Computed values

We ran r²SCAN+rVV10 on amorphous Zr₀.₆₂Ba₀.₃₈O₁.₆₂ (remark: a learned potential made the glass) and found that its specific mass is 5.18 g/cm³.
We ran HSE06 with spin–orbit coupling on hole transport in monoclinic Y₂O₂(O₂) [C2/m] and found that its thermoelectric power at 900 K and a carrier density of 1e+18 cm⁻³ is 846 μV/K, its thermoelectric power at 900 K and a carrier density of 1e+19 cm⁻³ is 648 μV/K, its thermoelectric power at 900 K and a carrier density of 1e+20 cm⁻³ is 449 μV/K and its thermoelectric power at 900 K and a carrier density of 1e+21 cm⁻³ is 254 μV/K.
We ran r²SCAN+U on K2ZnNiF6 [Fm-3m] and found that its energy above hull (E_hull) is 3 meV per atom and its volumetric mass density is 4.02 g/cm³.
We ran r2SCAN meta-GGA on tetragonal Ti₅IrZn₄ [P4/mmm] and found that its lightness (L*) is 78, its colour parameter a* is 2, its CIELAB b* is 4 and its CIELAB chroma is 5.
We ran r²SCAN+U on orthorhombic MnSe₂O₅ [Pbcn] (for T = 300 K) and found that its median mean free path Λ of thermal energy carriers is 14 nm, its median group velocity of heat-carrying phonons is 2.0 km/s and its median heat-carrier lifetime is 7.1 ps.
We ran r²SCAN+rVV10 on cubic AuIn₅Se₈ [F4̄3m] (remark: may be too low, without LO-TO splitting) and found that its phonon cut-off frequency ν_max is 233 cm-1.
We ran r2SCAN meta-GGA on the (011) surface of Co2As [Amm2] (ending in Co over As and, on the other side, ending in Co over As, Co and Co) and found that its mean E_surf is 1.52 J m-2 and its average isotropic surface stress (positive = tensile) is 1.5 N/m.
We ran r2SCAN meta-GGA on Ti4NiIr3 [I4/mmm] and found that its absolute value of the nuclear quadrupole coupling constant of nickel is 6.08 MHz and its position of the highest-frequency peak in the nickel NQR spectrum is 3.04 MHz.
When a neutral Pd vacancy in D023 MnPd3 [I4/mmm] (site 4e at 0 0 0.37, Pd-rich) is calculated with r2SCAN meta-GGA, the formation energy is 1.45 eV.
When an interstitial H atom (Hᵢ) in hexagonal W₃Se₄S₂ [P6̄m2] is calculated with HSE06 hybrid DFT (remark: The perfect crystal gains by a distortion that a defect or a carrier set off in another calculation, so it is probably unstable at 0 K, and these numbers are for the undistorted form), the (1+/0) CTL above the VBM is 1.02 eV and the (1+/0) CTL below the CBM is 0.06 eV.
We ran SevenNet-l3i5 (machine-learned potential) on monoclinic ordered Cu₂CdSn₀.₅Si₀.₅SSe₃ [Cm] (+3% axial strain in the [001] direction) and found that its cell volume per atom is 23.5 Å³/atom.
We ran r2SCAN meta-GGA on orthorhombic Y₂Ni [Pnma] and found that its Y 4d orbital occupancy per atom is 2.2, its centroid of the occupied Y 4d PDOS (E_F = 0) is -1.47 eV, its Ni 3d orbital occupancy per atom is 8.9 and its centroid of the occupied Ni 3d PDOS (E_F = 0) is -1.85 eV.
When trigonal K₃Ga₃S₃Te₂Se [P31m] is calculated with r²SCAN+D3(BJ), the cell volume per atom is 28.3 Å³/atom.
When Na on Ga's site in zinc-blende GaAs [F-43m] is calculated with DD-RSH-CAM (remark: further charges may be stable), the 0–0 transition energy for hole capture starting from charge state -2 is 0.78 eV and the average phonon energy ⟨ħω⟩ for hole trapping at a defect of charge -2 is 17 meV.
We ran r2SCAN meta-GGA on filled skutterudite CeFe₄P₁₂ and found that its nearest-neighbour Fe–P distance is 2.23 angstrom and its nearest-neighbour Ce–P distance is 2.97 angstrom.
We ran r²SCAN+rVV10 with HSE06 band edges on an orthorhombic ZrPtGe(100) contact to cubic NaCl(100) (remark: this method failed a lab check: a barrier's change between two metals on one substrate) and found that its n-type Schottky barrier is 0.768 eV and its p-type Schottky barrier is 5.92 eV.